With DFT-PBEsol, we obtain for AlBAs2 in P-4m2 (remark: doubtful: the cell and its end members may not have kept one structure) an energy of mixing from AlAs and BAs in the F-43m structure of 217.9 meV/atom.

With PET-OMAD-S (machine-learned potential), we obtain for Al3BAs4 in P-43m an energy of mixing from AlAs and BAs in the F-43m structure of 124.0 meV/atom.